a-Al₂O₃ with a largely disordered BeRe overlayer, with 4.5 interfacial O atoms per nm² by r²SCAN (remark: a learned potential made the glass; this method failed its lab check) -> effective metal work function 4.472 eV
CaNbNO₂ [P4mm] by r²SCAN -> Hill shear modulus 48.91 GPa, VRH-averaged elastic modulus E 126.7 GPa, c11 252.1 GPa, c12 62.98 GPa, c13 83.12 GPa
WFe2Ir [I-4m2] by r²SCAN -> resistivity × MFP, worst axis 11.3 ×10⁻¹⁶ Ω m², current spin polarization -12 %
interface of GaP with GaAs₁₋ₓPₓ (x = 0.4375) (substrate: AlP(001)) by HSE06 + SOC -> conduction band discontinuity ΔEc (positive if higher in GaAs₀.₅₆₂₅P₀.₄₃₇₅) 0.063 eV, valence band discontinuity ΔEv (positive if higher in GaP) -0.391 eV, calculated energy gap of GaP 2.149 eV, calculated energy gap of GaAs₀.₅₆₂₅P₀.₄₃₇₅ 1.821 eV
rocksalt CaO by HSE06+D3 -> total (electronic + ionic) dielectric constant 13; vs experimental value: static permittivity = 11.8 (NaCl type)
Sr₂Pt₃Ga₄Ge [P-4m2] by r²SCAN -> bare Drude plasma energy 4.70 eV, minimum unscreened ħω_p over polarizations 2.31 eV, lowest plasmon energy 13.07 eV, −ε1/ε2 at 633 nm 0.50, solar absorptance of an opaque sample 34 %, luminous transmittance of a 10 nm thick film 27 %
Ti2Co2Sn [R-3m] by r²SCAN -> E_f -0.3 eV/atom
Ge3SiO8 [Cmmm] by G0W0 with spin-orbit coupling -> calculated bandgap energy 5.4 eV
Ba₂CoO₄ [Pnma] by r2SCAN+U -> net spin moment 0.0 Bohr magnetons per atom
Ti₂NbCo₈Al [Fmmm] by PBEsol -> V/N 12 Å³/atom
MoNi₄ deposited on β-Ga₂O₃(-201) by r²SCAN -> specific interface energy γi 2.01 J/m²
LaGaO₃ [Imma] by PBEsol -> Hill shear modulus 71.73 GPa, VRH-averaged elastic modulus E 189.8 GPa, Poisson's ratio (Hill) 0.323, longitudinal wave speed cL in a polycrystal 6.139 km s⁻¹, aggregate shear-wave velocity VS 3.139 km s⁻¹
stannite Cu₂ZnSiTe₄ by r2SCAN+rVV10 -> G 28 GPa, Young's modulus (Y) 73 GPa
GdYCBr2 [P3m1] by r2SCAN + SOC -> spin-only saturation magnetization μ₀M_s 0.68 T
HfZr [R-3m], (10-17) surface by r2SCAN+D4 -> γ_surf 1.8 J/m²
MgZrAuAg [F-43m], neutral antisite silver on the magnesium sublattice, 32-atom cell, μi = μi(pure element) by HSE06 (remark: doubtful: it includes the strain energy of another functional's geometry) -> formation energy E_f 0.8 eV
Sc₄TiAl₃ [P4/mmm] by r²SCAN -> imaginary dielectric function ε2 (interband only) at 3 eV 14, imaginary dielectric function ε2 (interband only) at 5 eV 7.3
Y₂Sc₃Rh₂ [C2/m], (100) slab by PBEsol -> electron work function 3.2 eV
Sc₄IrZn₃ [P4/mmm] by r²SCAN -> K0 100 GPa
YAgHfS₄ [Imma] by r²SCAN -> elastic stiffness C11 110 GPa, elastic stiffness C12 40.4 GPa, elastic stiffness C13 50.6 GPa, elastic stiffness C22 103 GPa, elastic stiffness C23 60.7 GPa, elastic stiffness C33 91.0 GPa
MnFe₃PtCo [Pmm2] by LDA (remark: doubtful) -> E_f 0.0 eV/atom
CrTe2 [Cmce] by r2SCAN+rVV10 -> V/N 27 Å³/atom
Mg₂Cu₃Bi [R-3m] by HSE06 -> frequency of the lowest Γ-point optical mode (negative values denote imaginary frequencies) 55.89 1/cm
ZrCuIn [Cmcm] by r²SCAN -> In 5p orbital occupancy per atom 2.5, occupied In 5p band center relative to the Fermi level -3.17 eV
V₃Fe₃C [Fd-3m] by r²SCAN -> local magnetic moment on V -0.60 μB, local magnetic moment on C 0.10 μB
Rb₂Pt₃S₄ [Fmmm], substitutional barium on the rubidium site, Δμ at the growth limit of lowest defect ΔHf by r2SCAN+rVV10 with HSE06 band edges (remark: further charges may be stable) -> formation energy with the Fermi level at midgap 1.20 eV
Ca₇InN₄ [Pbam] by r²SCAN -> E_f -0.9 eV/atom
Pr₁₁Ni₄In₉ [Cmmm] by r²SCAN -> average Bader volume per Pr atom 23.5 Å³, average Bader volume per Ni atom 21.3 Å³, average Bader volume per In atom 32.1 Å³
CuAuO₂ [C2/m] by r²SCAN -> imaginary dielectric function ε2 (interband only) at 0.5 eV 40, imaginary dielectric function ε2 (interband only) at 0.75 eV 15, imaginary dielectric function ε2 (interband only) at 1 eV 11, imaginary dielectric function ε2 (interband only) at 1.25 eV 12, imaginary dielectric function ε2 (interband only) at 1.5 eV 13, imaginary dielectric function ε2 (interband only) at 2 eV 8.0
Ti₅Ir [Cmmm] by PBEsol -> K0 147 GPa
Be2Zn4SSe5 [P3m1], neutral S-on-Se antisite (site 5 of 5), 48-atom cell, from the pure elements by r²SCAN -> formation energy E_f -0.2 eV
Mg3ZnO4 [Cmmm], interstitial Mg by HSE06 (remark: further charges may be stable) -> (2+/+) charge transition level above the VBM 4.61 eV, (2+/+) charge transition level below the CBM 0.68 eV